Q: What does r2SCAN give for Y$_{2}$MnB$_{6}$ (Pbam)?
A: The energy above hull (E$_{hull}$) is 19 meV/atom, the cohesion energy is 6.03 eV atom⁻¹, the electronic DOS g(E$_{F}$) is 0.19 per eV per atom, the unrenormalized Sommerfeld coefficient γ$_{0}$ is 4.05 mJ/(mol K²) and the crystallographic density D$_{x}$ is 5.23 g/cm3.

Q: What does r2SCAN give for Sc$_{3}$Ni$_{8}$Pd (R3m)?
A: The energy above hull (E$_{hull}$) is 1 meV/atom, the cohesion energy is 4.90 eV atom⁻¹, the electronic DOS g(E$_{F}$) is 0.84 per eV per atom, the unrenormalized Sommerfeld coefficient γ$_{0}$ is 23.6 mJ/(mol K²) and the crystallographic density D$_{x}$ is 7.55 g/cm3.

Task: estimate the r2SCAN result for La$_{8}$Au$_{2}$Al (Imm2).
Answer: energy above hull (E$_{hull}$) 47 meV/atom, cohesion energy 4.20 eV atom⁻¹, electronic DOS g(E$_{F}$) 0.97 per eV per atom, unrenormalized Sommerfeld coefficient γ$_{0}$ 25.2 mJ/(mol K²), crystallographic density D$_{x}$ 7.33 g/cm3 and formation energy with SOC -0.404 eV atom⁻¹

Task: estimate the r2SCAN result for ScZrTiIn (P4/nmm).
Answer: energy above hull (E$_{hull}$) 97 meV/atom, cohesion energy 4.42 eV atom⁻¹, electronic DOS g(E$_{F}$) 0.85 per eV per atom, unrenormalized Sommerfeld coefficient γ$_{0}$ 8.00 mJ/(mol K²) and crystallographic density D$_{x}$ 5.84 g/cm3